formula, symmetry, functional, result
triclinic SbBr₄Cl, #2, r2SCAN+D4, volume of the unit cell 382.6 Å³; number of atoms in the cell 12
rhombohedral InAsO₂, #166, SevenNet-l3i5 (machine-learned potential), "volume of the unit cell (hexagonal axes, 12 atoms) 186.1 Å³"